Zr₃BiTe [P4/nmm], gap: HSE06, wavelength: 193, period: 100, width: 30, height: 150
functional: r²SCAN+rVV10, with independent particles
Re(ñ) of the film at 193 nm: 1.41
k (film, λ = 193 nm): 2.15